First-principles data

At the EAM (force field) level, hcp iron (P6_3/mmc) shows a unit cell volume (2 atoms) of 24.65 Å³.
According to DFT-r2SCAN, CsRbW2O6F2 (P1) has a unit cell volume of 192.8 Å³ and a number of formula units Z of 1.